Calculations on the Ti$_8$S$_3$(100) surface (C2/m) (top layer 2 S, then Ti) with DFT (r2SCAN) yield a vacuum work function of 3.67 eV.
With DFT (PBEsol), we obtain for a thin (110)-oriented layer of CaCuBi (thickness ≈ 9 Å) a vacuum work function of 3.23 eV.
With DFT (r2SCAN), we obtain for the CuNi$_2$O$_4$(111) surface (Fd$\bar{3}$m) a vacuum work function of 4.52 eV.
With DFT (r2SCAN), we obtain for the Zr$_4$Ir$_2$N(100) surface (Fd$\bar{3}$m) (top layer Zr, then 2 Ir) a vacuum work function of 3.41 eV.